DFT results

Task: estimate the r2SCAN result for Zr3AlGe2Si3 (Fdd2).
Answer: conventional cell volume 1259 Å³, number of atoms in the cell 72 and volume per atom 17.48 Å³

Q: What does PBEsol give for rutile SnO2 (P42/mnm)?
A: The conventional cell volume is 73.44 Å³ and the number of formula units Z is 2.

Task: estimate the r2SCAN result for Cs2AuP (Cmcm).
Answer: conventional cell volume 562.5 Å³, number of formula units Z 4 and volume per atom 35.16 Å³

Q: What does r2SCANh give for Ba2Lu2O5 (Ima2)?
A: The conventional cell volume is 639.0 Å³, the number of formula units Z is 4 and the volume per atom is 17.75 Å³.